{"compound": "corundum-type rhodium(III) oxide", "method": "PBEsol", "remark": "without LO-TO splitting", "highest zone-center phonon [cm-1]": 625}
{"compound": "InGaAl2Sb4", "space_group": "P-4m2", "method": "PET-OMAD-S (machine-learned potential)", "remark": "without LO-TO splitting", "highest zone-center phonon [cm-1]": 321}